Simulation summary

| crystal | space group | theory | result |
|---|---|---|---|
| SrHgAs2O7 | P-1 | r2SCAN meta-GGA | ⟨q_Bader⟩(Sr) 1.71 e; ⟨q_Bader⟩(Hg) 1.19 e; ⟨q_Bader⟩(As) 2.81 e; ⟨q_Bader⟩(O) -1.22 e |
| Mg1 Sc5 Zn6 | Immm | r2SCAN meta-GGA | ⟨q_Bader⟩(Sc) 1.44 e; ⟨q_Bader⟩(Mg) 1.53 e; ⟨q_Bader⟩(Zn) -1.45 e |
| Fe1 Mg1 O4 Sc1 | Imma | r2SCAN+U | ⟨q_Bader⟩(Mg) 1.75 e; ⟨q_Bader⟩(Fe) 1.86 e; ⟨q_Bader⟩(Sc) 2.08 e; ⟨q_Bader⟩(O) -1.42 e |
| Ac1 Br6 Sr1 Tl1 | P-31c | r2SCAN+rVV10 | ⟨q_Bader⟩(Tl) 0.73 e; ⟨q_Bader⟩(Sr) 1.59 e; ⟨q_Bader⟩(Ac) 2.17 e; ⟨q_Bader⟩(Br) -0.75 e |